DFT results

r²SCAN gives SrCaMg$_{2}$Sn$_{2}$ in P3m1, No. 156 an E$_{hull}$ of 50 meV per atom, a cohesive energy per atom of 2.91 eV/atom, a DOS at the Fermi level of 0.08 per eV per atom, a bare Sommerfeld coefficient of 1.08 mJ/(mol K²), a theoretical density of 4.04 g/cm3 and an E$_{form}$ (SOC) of -0.610 eV/atom.
r²SCAN gives Ca$_{6}$In$_{5}$Ga in Cmmm, No. 65 an E$_{hull}$ of 21 meV per atom, a cohesive energy per atom of 2.83 eV/atom, a DOS at the Fermi level of 0.42 per eV per atom, a bare Sommerfeld coefficient of 11.8 mJ/(mol K²) and a theoretical density of 4.43 g/cm3.
r²SCAN predicts that RuRh$_{2}$Pd$_{2}$ in P$\bar{3}$m1, No. 164 has an E$_{hull}$ of 28 meV per atom, a cohesive energy per atom of 5.05 eV/atom, a DOS at the Fermi level of 1.06 per eV per atom, a bare Sommerfeld coefficient of 12.45 mJ/(mol K²) and a theoretical density of 12.19 g/cm3.
r²SCAN predicts that BaAg2GaGe in P4/nmm has an E$_{hull}$ of 88 meV per atom, a cohesive energy per atom of 3.21 eV/atom, a DOS at the Fermi level of 0.50 per eV per atom, a bare Sommerfeld coefficient of 5.85 mJ/(mol K²) and a theoretical density of 7.09 g/cm3.
r²SCAN gives Co$_{3}$Ni$_{12}$Ga in P4/mmm, No. 123 an E$_{hull}$ of 21 meV per atom, a cohesive energy per atom of 4.61 eV/atom, a DOS at the Fermi level of 0.88 per eV per atom, a bare Sommerfeld coefficient of 33.3 mJ/(mol K²) and a theoretical density of 9.19 g/cm3.
r²SCAN gives Mg$_{3}$Ag$_{5}$ in Cmmm, No. 65 an E$_{hull}$ of 18 meV per atom, a cohesive energy per atom of 2.59 eV/atom, a DOS at the Fermi level of 0.29 per eV per atom, a bare Sommerfeld coefficient of 5.52 mJ/(mol K²) and a theoretical density of 7.16 g/cm3.
r²SCAN gives Y$_{3}$Ni$_{2}$Cu in P4/mmm, No. 123 an E$_{hull}$ of 52 meV per atom, a cohesive energy per atom of 4.54 eV/atom, a DOS at the Fermi level of 0.65 per eV per atom, a bare Sommerfeld coefficient of 9.18 mJ/(mol K²) and a theoretical density of 6.30 g/cm3.
r²SCAN predicts that Mg3InSn4 in P4/mmm has an E$_{hull}$ of 127 meV per atom, a cohesive energy per atom of 2.59 eV/atom, a DOS at the Fermi level of 0.45 per eV per atom, a bare Sommerfeld coefficient of 8.48 mJ/(mol K²), a theoretical density of 5.64 g/cm3 and an E$_{form}$ (SOC) of -0.018 eV/atom.